DFT results

Within r2SCAN+rVV10, a neutral N interstitial in Ag7Al (P-1) (24-atom cell) is found to have a density of states within about 0.4 eV of the Fermi level of 0.253 states/eV per atom.
GaInRh2Sc4 (R-3m) was studied in r2SCAN meta-GGA, where its interband ε2 (0.5 eV) equals 71, its interband ε2 (0.75 eV) equals 41, its interband ε2 (1 eV) equals 15, its interband ε2 (1.25 eV) equals 8.9, its interband ε2 (1.5 eV) equals 7.4 and its interband ε2 (2 eV) equals 5.7.
ordered Hf0.5Ti0.5Rh3 (P4/mmm) (-1.2% isotropic strain within the (001) plane) was studied in DFT (PBEsol), where its calculated band gap equals 0.0 eV.
Within r2SCAN+SOC, BaNi3Cu2 (P6/mmm) is found to have a spin magnetisation of 0.08 T.
Within r2SCAN meta-GGA, G-phase Ta6Fe16Si7 (Fm-3m) is found to have a largest atomic moment of 2.29 μB, a magnetisation of 0.00 T, a size of the spin polarisation at Fermi level of 0.00 % and a lead of parallel spins over the best other order of -36 meV per magnetic atom.
Cl6CsOsTl (C2) was studied in r2SCAN+rVV10, where its formation energy equals -1.1 eV/atom.
the Na2Te(110) [Fm-3m]/VFeSb(110) [F-43m] interface was studied in r2SCAN+rVV10, where its work of separation equals 1.00 J/m², its shortest distance across equals 2.59 Å and its interface dipole equals -1.63 eV.
In12Mg7Sn (R-3) was studied in r2SCAN meta-GGA, where its states at Fermi level with spin-orbit coupling equals 0.42 per eV per atom.